Simulation summary

At the r²SCAN+rVV10 level, Mg1 Mn2 Te3 (Cmc2₁) shows a density ρ of 4.50 g/cm³, an E_compound − E_competing phases of 26 meV per atom and an E_coh of 3.40 eV/atom.
According to DFT-r2SCAN, amorphous Fe68B12Nb12Co8 (remark: a learned potential made the glass) has a density ρ of 7.76 g/cm³.
According to DFT-r2SCAN, Fe1 Ir7 (Fm3̄m) has a density ρ of 20.73 g/cm³, an E_compound − E_competing phases of -16 meV per atom, an E_coh of 6.86 eV/atom and an electronic density of states at the Fermi level N(EF) of 0.61 per eV per atom.
According to r²SCAN+rVV10, melt-quenched amorphous Nb₂O₅–Ta₂O₅–La₂O₃ (51 mol% Nb₂O₅, 37 mol% Ta₂O₅, 12 mol% La₂O₃) (remark: a learned potential made the glass) has a density ρ of 5.714 g/cm³, a Young's modulus (Y) of 71.780 GPa, an avg. CN of cations of 5.800, a mean bond length ⟨d⟩ of 2.043 Å and an energy of formation from the elements of -3.025 eV/atom.
According to r²SCAN+rVV10, amorphous Si55Y36Ca9 oxide (remark: a learned potential made the glass) has a density ρ of 3.55 g/cm³.
At the r²SCAN+rVV10 level, Cs2GeO2Se (P-1) shows a density ρ of 4.65 g/cm³, an E_compound − E_competing phases of 18 meV per atom and an E_coh of 4.01 eV/atom.
As measured, Bi2Mo3O12 (P21/c) has a density of 6.07 g/cm³ (288 K). According to DFT-r2SCAN, alpha-Bi₂Mo₃O₁₂ has a density ρ of 6.21 g/cm³, an E_compound − E_competing phases of -3 meV per atom and an E_coh of 5.18 eV/atom.
When Ge1 Rh2 (Pnma) is measured, the density is 11.2 g/cm³ (theoretical). According to DFT-PBEsol, Ge1 Rh2 (Fm3̄m) has a density ρ of 10.10 g/cm³, an E_compound − E_competing phases of 135 meV per atom and an electronic density of states at the Fermi level N(EF) of 0.72 per eV per atom.
At the rev-vdW-DF2 level, K1 P2 Sb1 Se6 (P2₁) shows a density ρ of 4.26 g/cm³ and an E_compound − E_competing phases of -22 meV per atom.
According to r²SCAN+U, Ba1 Ga4 O7 (Pmn2₁) (no spin) has a density ρ of 5.13 g/cm³.
According to DFT-r2SCAN, Ca5Al (Pnma) has a density ρ of 1.64 g/cm³.
At the DFT-r2SCAN level, ordered Hf₀.₅Ti₀.₅Mn₂ (R3m) shows a density ρ of 8.29 g/cm³, an E_coh of 4.12 eV/atom and an electronic density of states at the Fermi level N(EF) of 0.63 per eV per atom.
At the r²SCAN+U level, Ba1 F6 Ni2 (Pnma) shows a density ρ of 4.89 g/cm³ and an E_compound − E_competing phases of 32 meV per atom.
At the r²SCAN+rVV10 level, melt-quenched amorphous Al₂O₃–SiO₂–MgO–P₂O₅ (26.1 mol% Al₂O₃, 39.2 mol% SiO₂, 30.1 mol% MgO, 4.6 mol% P₂O₅) (remark: a learned potential made the glass) shows a density ρ of 2.854 g/cm³, a Young's modulus (Y) of 106.226 GPa, an avg. CN of cations of 4.370, a mean bond length ⟨d⟩ of 1.795 Å and an energy of formation from the elements of -3.030 eV/atom.
At the DFT-r2SCAN level, Mg3 Mn4 Si4 (Immm) shows a density ρ of 3.78 g/cm³, an E_compound − E_competing phases of 144 meV per atom, an E_coh of 3.50 eV/atom and an electronic density of states at the Fermi level N(EF) of 0.48 per eV per atom.
At the a learned potential level, melt-quenched amorphous Te₃₈.₄Se₂₄.₆Sb₁₉Si₁₈ shows a density ρ of 4.571 g/cm³, an atomic density of 28.488 atoms/nm³ and a mean coordination number (MCN) of 2.682.